Bi2MgO5 [Pbca], interstitial H, in equilibrium with the phases into which the crystal would decompose by r2SCAN with HSE06 band edges (remark: further charges may be stable) → formation energy (EF = Eg/2) -0.11 eV
TaVPt6 [P4/mmm] by DFT-r2SCAN → mean atoms-in-molecules (AIM) charge on Ta 1.87 e, mean atoms-in-molecules (AIM) charge on V 1.37 e, mean atoms-in-molecules (AIM) charge on Pt -0.54 e
tetragonal ZnAuSr4 [P4/mmm, no. 123] by DFT-r2SCAN → mean atomic volume 36.6 Å^3/atom
tetragonal ordered Hg0.5Zn0.5Se [I-42d, no. 122] by DFT-PBEsol → mean atomic volume 25.3 Å^3/atom
amorphous Ti56Ge31Al7La6 oxide by r2SCAN with HSE06's shift (remark: a learned potential made the glass) → calculated Tauc bandgap Eg 4.261 eV, refractive index at a wavelength of 633 nm 2.091
monoclinic Pd2Ni6Fe [C2/m, no. 12] by DFT-r2SCAN (remark: metallic, and in good metals electrons carry most of the heat) → bulk/shear modulus ratio 2.36, compressional wave velocity 5.71 km/s, transverse acoustic velocity 2.97 km/s, mean sound velocity vm 3.32 km/s, Debye temperature TD 435 K, κ_min 1.3 W/m·K
LiAg2NbSe4 [P-42m], neutral Nb vacancy, 32-atom cell, from the pure elements by DFT (LDA) (remark: doubtful: it includes the strain energy of another functional's geometry) → defect formation enthalpy ΔHf 5.40 eV
DySb [Pm-3m] by r2SCAN+rVV10 → closest Dy–Sb contact distance 3.26 angstrom
orthorhombic Mn3Co2O8 [Pmn21, no. 31], at 600 K by r2SCAN+U → single-grain lattice thermal conductivity κl (a axis, 100 nm grain) 7.1 W/m·K, b-axis κph within one 100 nm crystallite 7.1 W/m·K, single-grain lattice thermal conductivity κl (c axis, 100 nm grain) 3.1 W/m·K
LaFeBN [P4/nmm] by DFT-r2SCAN → ratio of absorption cross-section to particle volume for a small sphere suspended in water at wavelengths of 400 to 700 nm 19 μm²/μm³, ratio of absorption cross-section to particle volume for a small sphere suspended in water at wavelengths of 700 to 1350 nm 8.3 μm²/μm³
monoclinic Sn2Pb3Nb3Ti6K [C2/m, no. 12] by r2SCAN+rVV10, for its lowest face → γs 0.22 J/m2, electron work function 2.43 eV
monoclinic ThRb2Cl4F2 [C2/m, no. 12] by r2SCAN+rVV10 → mean Rb Bader volume 27.6 Å³, mean Th Bader volume 19.6 Å³, mean Cl Bader volume 33.1 Å³, mean F Bader volume 18.2 Å³
rhombohedral ordered Cd0.5Zn0.5S [R3m, no. 160] by PET-OMat-S (machine-learned potential) → E_form -0.70 eV per atom
(310) tetragonal CrNb4Si3 surface [I4/mcm, no. 140], no spin by DFT-PBEsol → γ_surf 2.72 J/m2
ordered chalcopyrite SnZnP2 by DFT-r2SCAN → static εr 12.8; vs measured: static permittivity 10 (chalcopyrite, 300 K)
monoclinic V2MnNa2Se6 [C2/m, no. 12] by DFT-HSE06 → calculated bandgap Eg for a single spin orientation 2.01 eV